Computed values

## GaRh3Y4 (Pmm2)
r2SCAN results
remark: metallic, and in good metals electrons carry most of the heat
bulk modulus divided by modulus of rigidity: 3.43
longitudinal wave speed cL: 4.20 km s⁻¹
shear sound velocity: 1.93 km s⁻¹
mean sound velocity vm: 2.17 km s⁻¹
T_Debye: 231 K
glass limit of κ_lat: 0.57 W/m·K

## InAg2Se2S (Cc)
r2SCAN+rVV10 results
remark: metallic, and in good metals electrons carry most of the heat
bulk modulus divided by modulus of rigidity: 7.00
longitudinal wave speed cL: 3.50 km s⁻¹
shear sound velocity: 1.21 km s⁻¹
mean sound velocity vm: 1.38 km s⁻¹
T_Debye: 139 K
glass limit of κ_lat: 0.38 W/m·K

## PtIr4Sc5 (P4/mmm)
r2SCAN results
remark: metallic, and in good metals electrons carry most of the heat
bulk modulus divided by modulus of rigidity: 2.41
longitudinal wave speed cL: 4.79 km s⁻¹
shear sound velocity: 2.48 km s⁻¹
mean sound velocity vm: 2.77 km s⁻¹
T_Debye: 322 K
glass limit of κ_lat: 0.83 W/m·K

## Zr4NS5 (C2/m)
r2SCAN results
remark: metallic, and in good metals electrons carry most of the heat
bulk modulus divided by modulus of rigidity: 1.42
longitudinal wave speed cL: 5.84 km s⁻¹
shear sound velocity: 3.52 km s⁻¹
mean sound velocity vm: 3.89 km s⁻¹
T_Debye: 433 K
glass limit of κ_lat: 1.0 W/m·K

## Al3NiLa3Si2 (P-62m)
r2SCAN results
remark: metallic, and in good metals electrons carry most of the heat
bulk modulus divided by modulus of rigidity: 2.06
longitudinal wave speed cL: 4.91 km s⁻¹
shear sound velocity: 2.66 km s⁻¹
mean sound velocity vm: 2.97 km s⁻¹
T_Debye: 317 K
glass limit of κ_lat: 0.73 W/m·K

## IrCuAu (P4/nmm)
r2SCAN results
remark: metallic, and in good metals electrons carry most of the heat
bulk modulus divided by modulus of rigidity: 3.22
longitudinal wave speed cL: 4.03 km s⁻¹
shear sound velocity: 1.89 km s⁻¹
mean sound velocity vm: 2.13 km s⁻¹
T_Debye: 260 K
glass limit of κ_lat: 0.73 W/m·K

## Sc4IrZn2Al (R-3m)
r2SCAN results
remark: metallic, and in good metals electrons carry most of the heat
bulk modulus divided by modulus of rigidity: 1.98
longitudinal wave speed cL: 5.24 km s⁻¹
shear sound velocity: 2.88 km s⁻¹
mean sound velocity vm: 3.21 km s⁻¹
T_Debye: 364 K
glass limit of κ_lat: 0.89 W/m·K

## V4O5F7 (P1)
r2SCAN+U results
bulk modulus divided by modulus of rigidity: 0.70
longitudinal wave speed cL: 5.15 km s⁻¹
shear sound velocity: 3.61 km s⁻¹
mean sound velocity vm: 3.92 km s⁻¹
T_Debye: 505 K
glass limit of κ_lat: 1.3 W/m·K

## Au2Sr4BaO8 (I4/mmm)
r2SCAN results
bulk modulus divided by modulus of rigidity: 2.59
longitudinal wave speed cL: 4.59 km s⁻¹
shear sound velocity: 2.32 km s⁻¹
mean sound velocity vm: 2.60 km s⁻¹
T_Debye: 309 K
glass limit of κ_lat: 0.82 W/m·K

## RuMnCaAs2 (I-4m2)
r2SCAN results
remark: metallic, and in good metals electrons carry most of the heat
bulk modulus divided by modulus of rigidity: 2.61
longitudinal wave speed cL: 4.23 km s⁻¹
shear sound velocity: 2.13 km s⁻¹
mean sound velocity vm: 2.39 km s⁻¹
T_Debye: 269 K
glass limit of κ_lat: 0.67 W/m·K

## Y6C2Se2S (C2/m)
r2SCAN results
remark: metallic, and in good metals electrons carry most of the heat
bulk modulus divided by modulus of rigidity: 1.46
longitudinal wave speed cL: 5.69 km s⁻¹
shear sound velocity: 3.41 km s⁻¹
mean sound velocity vm: 3.77 km s⁻¹
T_Debye: 400 K
glass limit of κ_lat: 0.88 W/m·K

## Mg2SiS4 (I-42m)
r2SCAN results
bulk modulus divided by modulus of rigidity: 2.43
longitudinal wave speed cL: 5.41 km s⁻¹
shear sound velocity: 2.79 km s⁻¹
mean sound velocity vm: 3.12 km s⁻¹
T_Debye: 325 K
glass limit of κ_lat: 0.75 W/m·K

## Zr6VTe2 (P-62m)
r2SCAN results
remark: metallic, and in good metals electrons carry most of the heat
bulk modulus divided by modulus of rigidity: 2.15
longitudinal wave speed cL: 4.92 km s⁻¹
shear sound velocity: 2.64 km s⁻¹
mean sound velocity vm: 2.95 km s⁻¹
T_Debye: 314 K
glass limit of κ_lat: 0.73 W/m·K

## Bi2HfCa (R-3m)
r2SCAN+rVV10 results
remark: metallic, and in good metals electrons carry most of the heat
bulk modulus divided by modulus of rigidity: 1.70
longitudinal wave speed cL: 3.33 km s⁻¹
shear sound velocity: 1.91 km s⁻¹
mean sound velocity vm: 2.12 km s⁻¹
T_Debye: 205 K
glass limit of κ_lat: 0.42 W/m·K

## Ni2Ca3O6 (I4/mmm)
r2SCAN+U results
remark: metallic, and in good metals electrons carry most of the heat
bulk modulus divided by modulus of rigidity: 2.08
longitudinal wave speed cL: 7.09 km s⁻¹
shear sound velocity: 3.84 km s⁻¹
mean sound velocity vm: 4.28 km s⁻¹
T_Debye: 561 K
glass limit of κ_lat: 1.6 W/m·K

## SnNiMg4 (Immm)
r2SCAN results
remark: metallic, and in good metals electrons carry most of the heat
bulk modulus divided by modulus of rigidity: 3.01
longitudinal wave speed cL: 4.39 km s⁻¹
shear sound velocity: 2.11 km s⁻¹
mean sound velocity vm: 2.37 km s⁻¹
T_Debye: 258 K
glass limit of κ_lat: 0.64 W/m·K

## GaInRh2Ba (P4/nmm)
r2SCAN results
remark: metallic, and in good metals electrons carry most of the heat
bulk modulus divided by modulus of rigidity: 3.06
longitudinal wave speed cL: 3.92 km s⁻¹
shear sound velocity: 1.87 km s⁻¹
mean sound velocity vm: 2.10 km s⁻¹
T_Debye: 225 K
glass limit of κ_lat: 0.55 W/m·K

## Sn9TiO20 (C2/m)
r2SCAN results
bulk modulus divided by modulus of rigidity: 2.10
longitudinal wave speed cL: 7.17 km s⁻¹
shear sound velocity: 3.87 km s⁻¹
mean sound velocity vm: 4.32 km s⁻¹
T_Debye: 563 K
glass limit of κ_lat: 1.6 W/m·K

## RhBaSb2 (Cmcm)
r2SCAN+rVV10 results
remark: metallic, and in good metals electrons carry most of the heat
bulk modulus divided by modulus of rigidity: 2.19
longitudinal wave speed cL: 3.87 km s⁻¹
shear sound velocity: 2.06 km s⁻¹
mean sound velocity vm: 2.30 km s⁻¹
T_Debye: 229 K
glass limit of κ_lat: 0.49 W/m·K

## MgCoZn (Imma)
r2SCAN results
remark: metallic, and in good metals electrons carry most of the heat
bulk modulus divided by modulus of rigidity: 1.75
longitudinal wave speed cL: 5.44 km s⁻¹
shear sound velocity: 3.10 km s⁻¹
mean sound velocity vm: 3.45 km s⁻¹
T_Debye: 421 K
glass limit of κ_lat: 1.1 W/m·K

## BaAgF5 (P-1)
r2SCAN results
bulk modulus divided by modulus of rigidity: 3.11
longitudinal wave speed cL: 3.14 km s⁻¹
shear sound velocity: 1.49 km s⁻¹
mean sound velocity vm: 1.68 km s⁻¹
T_Debye: 201 K
glass limit of κ_lat: 0.55 W/m·K

## Ru3Y3Ge2Si (P-62m)
r2SCAN results
remark: metallic, and in good metals electrons carry most of the heat
bulk modulus divided by modulus of rigidity: 1.78
longitudinal wave speed cL: 5.57 km s⁻¹
shear sound velocity: 3.15 km s⁻¹
mean sound velocity vm: 3.51 km s⁻¹
T_Debye: 398 K
glass limit of κ_lat: 0.96 W/m·K

## GaTaFe2 (Fm-3m)
r2SCAN results
bulk modulus divided by modulus of rigidity: 1.62
longitudinal wave speed cL: 5.08 km s⁻¹
shear sound velocity: 2.96 km s⁻¹
mean sound velocity vm: 3.28 km s⁻¹
T_Debye: 412 K
glass limit of κ_lat: 1.1 W/m·K

## Zn2RhMg8 (C2/m)
r2SCAN results
remark: metallic, and in good metals electrons carry most of the heat
bulk modulus divided by modulus of rigidity: 1.84
longitudinal wave speed cL: 5.11 km s⁻¹
shear sound velocity: 2.87 km s⁻¹
mean sound velocity vm: 3.19 km s⁻¹
T_Debye: 355 K
glass limit of κ_lat: 0.84 W/m·K

## CrSi (P4/nmm)
r2SCAN results
remark: metallic, and in good metals electrons carry most of the heat
bulk modulus divided by modulus of rigidity: 1.46
longitudinal wave speed cL: 8.74 km s⁻¹
shear sound velocity: 5.23 km s⁻¹
mean sound velocity vm: 5.78 km s⁻¹
T_Debye: 761 K
glass limit of κ_lat: 2.1 W/m·K

## SnRb4S4 (P-43n)
r2SCAN+rVV10 results
bulk modulus divided by modulus of rigidity: 2.61
longitudinal wave speed cL: 3.26 km s⁻¹
shear sound velocity: 1.64 km s⁻¹
mean sound velocity vm: 1.84 km s⁻¹
T_Debye: 170 K
glass limit of κ_lat: 0.35 W/m·K

## Sr2YTaO6 (P21/c)
r2SCAN results
bulk modulus divided by modulus of rigidity: 1.88
longitudinal wave speed cL: 6.34 km s⁻¹
shear sound velocity: 3.54 km s⁻¹
mean sound velocity vm: 3.94 km s⁻¹
T_Debye: 485 K
glass limit of κ_lat: 1.3 W/m·K

## AuAgCuPt (P4mm)
r2SCAN results
remark: metallic, and in good metals electrons carry most of the heat
bulk modulus divided by modulus of rigidity: 3.61
longitudinal wave speed cL: 3.82 km s⁻¹
shear sound velocity: 1.72 km s⁻¹
mean sound velocity vm: 1.94 km s⁻¹
T_Debye: 232 K
glass limit of κ_lat: 0.65 W/m·K

## Y4RhSe3 (Cmmm)
r2SCAN results
remark: metallic, and in good metals electrons carry most of the heat
bulk modulus divided by modulus of rigidity: 1.90
longitudinal wave speed cL: 4.53 km s⁻¹
shear sound velocity: 2.52 km s⁻¹
mean sound velocity vm: 2.80 km s⁻¹
T_Debye: 288 K
glass limit of κ_lat: 0.63 W/m·K

## Mn3O4F2 (P-1)
r2SCAN+U results
bulk modulus divided by modulus of rigidity: 2.21
longitudinal wave speed cL: 7.91 km s⁻¹
shear sound velocity: 4.20 km s⁻¹
mean sound velocity vm: 4.70 km s⁻¹
T_Debye: 644 K
glass limit of κ_lat: 1.9 W/m·K

## SnAu3Ca4 (Pmm2)
r2SCAN results
remark: metallic, and in good metals electrons carry most of the heat
bulk modulus divided by modulus of rigidity: 2.35
longitudinal wave speed cL: 3.34 km s⁻¹
shear sound velocity: 1.74 km s⁻¹
mean sound velocity vm: 1.95 km s⁻¹
T_Debye: 195 K
glass limit of κ_lat: 0.43 W/m·K

## Cs2PoBr6 (Fm-3m)
r2SCAN+rVV10 results
bulk modulus divided by modulus of rigidity: 1.82
longitudinal wave speed cL: 2.34 km s⁻¹
shear sound velocity: 1.32 km s⁻¹
mean sound velocity vm: 1.47 km s⁻¹
T_Debye: 132 K
glass limit of κ_lat: 0.25 W/m·K